Simulation summary

crystal	space group	case	functional	remark	result
C	Fd-3m	Mg on C's site next to S on C's site	HSE06	shallow levels aren't counted	highest stable charge state 2 e; lowest stable charge state q$_{min}$ -2 e
α-quartz SiO2	P3221	C on Si's site next to F on O's site	HSE06	shallow levels aren't counted	highest stable charge state 1 e; lowest stable charge state q$_{min}$ -1 e
zinc blende gallium monophosphide	F$\bar{4}$3m, #216	vacancy-hydrogen pair (V$_{\mathrm{P}}$–H$_{\mathrm{i}}$)	HSE06	v_P–H_i can rearrange into a lower defect; shallow levels aren't counted	highest stable charge state 2 e
4H-SiC	P63mc	B on Si's site next to C on Si's site	HSE06	shallow levels aren't counted	highest stable charge state 1 e; lowest stable charge state q$_{min}$ -1 e